Computed values

## Ba2VS3F2 (Pnma)
r2SCAN meta-GGA results
energy above hull: 0.0 meV/atom
cohesive energy: 5.04 eV/atom
density: 4.14 g/cm³

## orthorhombic TiY2O5 (Pnma, #62)
r2SCAN meta-GGA results
energy above hull: 0.0 meV/atom
cohesive energy: 7.13 eV/atom
density: 4.74 g/cm³

## MnMgSe2 (Pna21, #33)
r2SCAN+rVV10 results
energy above hull: 28 meV/atom
cohesive energy: 3.84 eV/atom
density: 3.88 g/cm³

## Pr2(C2O4)3·6H2O (P-1)
r2SCAN+rVV10 results
remark: 4f levels left out
energy above hull: 32 meV/atom
density: 2.81 g/cm³

## Sr2RbCs2Cl7 (I4/mmm, #139)
r2SCAN+rVV10 results
energy above hull: 61 meV/atom
cohesive energy: 3.87 eV/atom
density: 2.92 g/cm³

## Cu3NdBa2O6 (P4/mmm, #123)
r2SCAN+U results
remark: 4f levels left out
energy above hull: 0.0 meV/atom
density: 6.47 g/cm³
net moment without 4f moments: 0.00 μB per formula unit

## Mg4MnSe5 (Cm)
r2SCAN+rVV10 results
energy above hull: 29 meV/atom
cohesive energy: 3.76 eV/atom
density: 3.52 g/cm³

## AgBaAsS3 (C2/m, #12)
r2SCAN+rVV10 results
energy above hull: 61 meV/atom
cohesive energy: 3.89 eV/atom
density: 4.63 g/cm³

## C10H18CoN2O8 (P21/c)
r2SCAN+rVV10 results
energy above hull: 185 meV/atom
cohesive energy: 4.53 eV/atom
density: 1.68 g/cm³

## K2CuC2O6 (Fdd2, #43)
r2SCAN meta-GGA results
energy above hull: 0.0 meV/atom
cohesive energy: 5.06 eV/atom
density: 2.82 g/cm³
measured: density 2.79 g/cm³ (single crystal)

## Cd3LiKO4 (Cm, #8)
r2SCAN meta-GGA results
energy above hull: 1 meV/atom
cohesive energy: 3.28 eV/atom
density: 5.49 g/cm³

## Zn2P2S6 (R-3)
r2SCAN+rVV10 results
energy above hull: 0.0 meV/atom
cohesive energy: 3.42 eV/atom
density: 3.25 g/cm³
measured: Zn2P2S6 (monoclinic, C2/m): density 3.24 g/cm³ (calculated from X-ray cell)

## PaCa3Na2Te6 (C2/m, #12)
r2SCAN+rVV10 results
energy above hull: 9 meV/atom
cohesive energy: 4.10 eV/atom
density: 5.05 g/cm³
formation energy with spin-orbit coupling: -1.529 eV/atom

## NpCrSr2O6 (I4/m, #87)
r2SCAN+U results
energy above hull: 11 meV/atom
density: 6.94 g/cm³
formation energy with spin-orbit coupling: -3.166 eV/atom

## PuKRb2F6 (P21/c, #14)
r2SCAN meta-GGA results
energy above hull: 29 meV/atom
cohesive energy: 4.50 eV/atom
density: 4.54 g/cm³
formation energy with spin-orbit coupling: -3.398 eV/atom

## VBiTlCl6 (P-31c, #163)
r2SCAN+U+rVV10 results
energy above hull: 40 meV/atom
density: 4.18 g/cm³
formation energy with spin-orbit coupling: -1.223 eV/atom

## Sr3Te2Se (P-3m1)
r2SCAN+rVV10 results
energy above hull: 15 meV/atom
cohesive energy: 4.40 eV/atom
density: 4.76 g/cm³
formation energy with spin-orbit coupling: -2.135 eV/atom

## LiK3P2O7 (C2221, #20)
r2SCAN meta-GGA results
energy above hull: 0.0 meV/atom
cohesive energy: 4.86 eV/atom
density: 2.64 g/cm³

## PtLi2Cl6 (Pnnm, #58)
r2SCAN meta-GGA results
energy above hull: 24 meV/atom
cohesive energy: 3.14 eV/atom
density: 3.60 g/cm³
formation energy with spin-orbit coupling: -1.299 eV/atom

## MnNiMg14O16 (Pmmm, #47)
r2SCAN+U results
energy above hull: 7 meV/atom
density: 3.92 g/cm³

## DyTlS2 (R-3m, #166)
r2SCAN+rVV10 results
remark: 4f levels left out
energy above hull: 0.0 meV/atom
density: 6.98 g/cm³
formation energy with spin-orbit coupling: -1.702 eV/atom

## tin(II) metaphosphate (Pbca, #61)
r2SCAN+rVV10 results
energy above hull: 23 meV/atom
cohesive energy: 5.22 eV/atom
density: 3.41 g/cm³
formation energy with spin-orbit coupling: -2.147 eV/atom
measured: SnP2O6 (amorphous): density 3.38 g/cm³ (296 K)

## CaNpTiO6 (P-31c)
r2SCAN meta-GGA results
energy above hull: 34 meV/atom
cohesive energy: 6.37 eV/atom
density: 5.72 g/cm³
formation energy with spin-orbit coupling: -3.277 eV/atom

## PaGaRbCl6 (P-31c, #163)
r2SCAN+rVV10 results
energy above hull: 93 meV/atom
cohesive energy: 4.01 eV/atom
density: 3.40 g/cm³
formation energy with spin-orbit coupling: -1.945 eV/atom

## Co2Na2B12O21 (C2/c, #15)
r2SCAN+U results
energy above hull: 3 meV/atom
density: 2.83 g/cm³